Calculated properties

* SrCaSn3O8 (Cm): r²SCAN+D3(BJ)-ATM heat of formation -2.4 eV/atom
* CaCu4Zn2 (I4/mmm): HSE06 (remark: doubtful: it includes the strain energy of another functional's geometry) heat of formation -0.1 eV/atom